Calculations on a randomly substituted solid solution of Hf0.1Zr0.9O2 (P21/c, no. 14) with r2SCAN yield a mean nearest neighbour distances (Zr–O) of 2.16 Å and a mean nearest neighbour distances (Hf–O) of 2.15 Å. With r2SCAN, we obtain for a randomly substituted solid solution of MgGe0.5Si0.5P2 (I-42d, no. 122) a mean nearest neighbour distances (Si–P) of 2.26 Å and a mean nearest neighbour distances (Ge–P) of 2.33 Å. With r²SCAN+U, we obtain for a randomly substituted solid solution of Mg1.75Ni0.25V2O7 (P21/c, no. 14) a mean nearest neighbour distances (Ni–O) of 2.06 Å and a mean nearest neighbour distances (Mg–O) of 2.08 Å.